DFT results

* CaIn2CrF6 (Pmmn): r2SCAN+U Curie Weiss temperature -3.1 K
* AcMnAsO6 (P312): r2SCAN+U Curie Weiss temperature -3.8 K
* KMnGa2(PO4)3·2H2O (C2/c): r2SCAN+U Curie Weiss temperature -0.15 K
* Cr2V2OF6 (Fd-3m): r2SCAN+U Curie Weiss temperature 125 K
* GdCdTiSbO7 (Imma): r²SCAN Curie Weiss temperature -5.0 K
* Y2MgMnO6 (P21/c): r2SCAN+U Curie Weiss temperature 1.1 K
* MnSb2F8 (C2/m): r2SCAN+U+rVV10 Curie Weiss temperature -2.6 K
* Fe2SiS4 (Pnma): r²SCAN Curie Weiss temperature -358 K